DFT results

formula, space group, case, method, remark, result
Y₂FeNiAl₄, No. 38, -, r²SCAN, -, elastic tensor component C44 48.5 GPa; elastic tensor component C55 56.5 GPa; elastic tensor component C66 91.2 GPa
Cd2SeS, P-4m2, "Se on S's site, in the growth that favours it most", r2SCAN+rVV10 with HSE06 band edges, -, midgap formation energy 0.03 eV
Mn₃OF₅, No. 12, -, r2SCAN+U, -, volumetric mass density 4.08 g/cm³; decomposition energy (negative if stable) 21 meV/atom
Ba10PtV6O24, P-3, temperature: 300, Boltzmann equation in r2SCAN+U, -, mean fractional linewidth ⟨Γ/ω⟩ at T = 300 K from the r2SCAN+U phonon Boltzmann equation 8.78 %
KSb₀.₂₅Ta₀.₇₅O₃–Sr₀.₅Ca₀.₅Sn₀.₂₅Ti₀.₇₅O₃ heterointerface on a (001) K₀.₅Ag₀.₅TaO₃ substrate, -, -, a dielectric-dependent hybrid+SOC, -, valence band offset of KSb0.25Ta0.75O3 with respect to Sr0.5Ca0.5Sn0.25Ti0.75O3 -0.416 eV; calculated band gap of KSb0.25Ta0.75O3 4.18 eV; calculated band gap of Sr₀.₅Ca₀.₅Sn₀.₂₅Ti₀.₇₅O₃ 3.94 eV
Y₂AgIn, No. 123, -, r²SCAN, -, ρλ along the worst axis 17.5 ×10⁻¹⁶ Ω m²
Ta2VRe2, I4/mmm, -, r²SCAN, -, formation energy from the elements -0.4 eV/atom
LaRuZn₃, No. 11, -, r²SCAN, -, L* (CIELAB colour) 78; a* 1; CIELAB b* 0.00; CIELAB chroma C* 1
RbMnF₄, No. 14, at 300 K, r2SCAN+U, -, third- to second-order force ratio F3/F2 in percent at classical thermal displacements 21; four-phonon percentage of the total scattering rate of heat-carrying phonons 24; off-diagonal contribution to lattice thermal conductivity in percent 36
Ba₅Se₄S, No. 71, -, r2SCAN+rVV10 and r2SCAN, -, hole Fröhlich parameter αh 2.78; binding energy of the hole polaron 68 meV; effective mass of the hole polaron 1.4 m_e; mean LO phonon frequency ωLO 23 meV
CsTlBeBr4, P21/m, -, HSE06, -, calculated E_gap 4.5 eV
molybdenum trioxide (MoO₃), No. 7, hole transport, r2SCAN+SOC, -, absolute Seebeck coefficient S(T = 900 K) at doping level N = 1e+18 cm⁻³ 742 uV/K; absolute Seebeck coefficient S(T = 900 K) at doping level N = 1e+19 cm⁻³ 546 uV/K; absolute Seebeck coefficient S(T = 900 K) at doping level N = 1e+20 cm⁻³ 347 uV/K; absolute Seebeck coefficient S(T = 900 K) at doping level N = 1e+21 cm⁻³ 149 uV/K
Ca2YAgSe4, P2/m, -, r2SCAN+rVV10, -, hull distance 49 meV/atom; cohesive energy of the solid 4.68 eV/atom; volumetric mass density 4.97 g/cm³
Tl₃Ca₂USe₆, No. 12, -, r2SCAN+rVV10, -, hull distance 0.0 meV/atom; cohesive energy of the solid 4.19 eV/atom; volumetric mass density 6.73 g/cm³; energy of formation including the spin-orbit interaction -1.353 eV/atom
SiN₃Cl, No. 11, -, WC, -, direction-averaged hole mass mh (harmonic mean) 1.356 m_e
PbAs, No. 12, -, r2SCAN+rVV10, -, minimum distance from Pb to any other atom 2.776 angstrom
dhcp Pr, P63/mmc, -, r²SCAN, -, ratio of absorption cross-section to particle volume for a small sphere suspended in water at wavelengths of 400 to 700 nm 15 μm²/μm³; ratio of absorption cross-section to particle volume for a small sphere suspended in water at wavelengths of 700 to 1350 nm 4.2 μm²/μm³
RuCu₇, No. 225, -, LDA, doubtful: it includes the strain energy of another functional's geometry, formation energy from the elements 0.2 eV/atom
tetragonal MoSi₂(110)/cubic ZnSe(110) stack, -, -, r2SCAN+rVV10, -, shortest distance across the interface 2.49 angstrom; interfacial dipole -0.62 eV
Nb₁₂ZnIn₃, No. 47, -, r²SCAN, -, formation energy from the elements 0.0 eV/atom
InGa₂Al₃Sb₆, No. 156, +2% biaxial strain in the (11-20) plane, r²SCAN, -, lowest q = 0 optical phonon frequency ν_opt (minus sign if imaginary) 29.15 cm^-1
Ni2Rh2Ir5, C2/m, -, r²SCAN, -, "ħω_p 3.47 eV; root-mean-square Fermi velocity 2.42 ×10⁵ m/s; interconnect figure of merit ρλ 11.0 ×10⁻¹⁶ Ω m²; ħω_p,min 3.00 eV; ħω_p (max) 3.79 eV; product of resistivity and electron mean free path along the most favourable axis 9.21 ×10⁻¹⁶ Ω m²"
Co3Sb5As, P2/m, -, r²SCAN, -, main component Vzz of the EFG tensor at As -11.6 ×10²¹ V/m²; As-site field-gradient asymmetry parameter 0.23; magnitude of e²qQ/h at the As site 87.5 MHz; highest-frequency As NQR line 44.1 MHz
Sr2AgCuO4, P4/mmm, -, r2SCAN+SOC, "The undoped crystal's own electrons and holes change the coefficient by 10 μV/K or more up to 10²¹ per cm³ at 300 K, up to 10²¹ at 600 K and up to 10²¹ at 900 K, and the second set's often at heavier doping and lower temperature too. Those values hang on the overlap, and on giving electrons and holes the same relaxation time. r2SCAN can close a real gap. HSE06 gives these bands no gap", intrinsic σ/τ at 300 K 200 ×10¹⁸ per Ω m s; intrinsic σ/τ at 600 K 200 ×10¹⁸ per Ω m s; intrinsic σ/τ at 900 K 200 ×10¹⁸ per Ω m s